Simulation summary

1. Zr3TiSb2As2 (space group P-6m2): SevenNet-0 (machine-learned potential) volume of the unit cell 348.2 Å³, number of atoms in the cell 16, volume per atom 21.76 Å³